With r²SCAN, we obtain for YAgZnGa2 (space group I-4m2) a free-carrier plasma energy without interband screening of 5.90 eV, a minimum principal-axis bare plasma energy ħω_p,min of 5.39 eV, an energy of the lowest plasmon mode of 13.34 eV, a −ε$_{1}$/ε$_{2}$ at 633 nm of 0.16, a solar absorptance of an opaque sample of 40 % and a T$_{vis}$ of a 10 nm film of 31 %.